Computed values

Sr2BaTe3 [#164] | r²SCAN + spin-orbit coupling | undoped Seebeck coefficient at 900 K -326 uV/K
Nb3AlO9 [#26] | HSE06, with a core hole | largest O 1s core-level shift between sites in HSE06 0.97 eV
Cd3SSeTe [Cc], (010) surface, 3.8 Å film | DFT-LDA (remark: doubtful: it includes the strain energy of another functional's geometry) | E_surf 0.3 J/m2
beta-silicon nitride, B(Si)-V(N) complex | HSE06 hybrid DFT (remark: B_Si–v_N(-2) has rearranged away from the named sites; B_Si–v_N(-4) can rearrange into a lower defect; the host may rearrange around B_Si–v_N(-4); B_Si–v_N(-4) may not be converged) | trap level Et − Ev (2−/4−) 5.75 eV | trap depth Ec − Et (2−/4−) 0.02 eV
Sn6Cu3NiCo2 [#148], external pressure of 8 GPa | PET-OMAD-S (machine-learned potential) | cell volume per atom 16 Å³ per atom
ordered Ge0.4Si0.6 [#119], V(Si)^{0} center (site 3 of 3), 30-atom supercell | r2SCAN meta-GGA | average nearest-neighbor outward relaxation at the defect site -0.147 Å | maximum displacement of a host atom from its unrelaxed position 0.243 Å
ZrCu2Sr2S5 [#12] | r2SCAN meta-GGA | stiffness coefficient c46 8.4 GPa
NiZrAs [#187] | r2SCAN meta-GGA | real part of the dielectric constant at a wavelength of 633 nm 6.9 | imaginary permittivity ε″ at 633 nm 16